Computed values

[MACE-MPA-0 (machine-learned potential)] MnFePd3Pt3 in P2/m: cell volume V (8 atoms) = 120.6 Å³
[HSE] YP in Cmcm: cell volume V (Z = 4) = 177.4 Å³
[r²SCAN+U] vanadium(III) oxyfluoride in P2/m: cell volume V (18 atoms) = 194.8 Å³
[GAM] AlGaP2O8 in C2: cell volume V = 362.5 Å³, number of formula units Z = 2